Simulation summary

- Zr5Se4 [I4/m]: PET-OMat-S (machine-learned potential) unit cell volume (Z = 2) 401.1 Å³
- GaZn2Pt [P6_3/mmc]: r2SCAN+rVV10 unit-cell volume 123.5 Å³, number of formula units Z 2
- Hg4Te3S [Cmmm]: PBE cell volume V (32 atoms) 927.6 Å³
- Ga3Zn4La2Ge [P-4m2]: r²SCAN volume of the unit cell (10 atoms) 195.8 Å³